Simulation summary

According to DFT (LDA), In4GaSb5 (space group I-4m2) has a volume of the conventional unit cell of 650.7 Å³, a number of formula units Z of 2 and a volume per atom of 32.53 Å³.
At the rev-vdW-DF2 level, hexagonal Ca1 Ga1 Ge1 (space group P6_3/mmc) shows a volume of the conventional unit cell (Z = 4) of 265.1 Å³.
According to DFT-PBE, Mg3Ag (space group Immm) has a volume of the conventional unit cell of 163.2 Å³ and a number of atoms in the cell of 8.
According to HSE12s, SrCaBiI (space group R3m) has a volume of the conventional unit cell (hexagonal axes, Z = 3) of 466.6 Å³.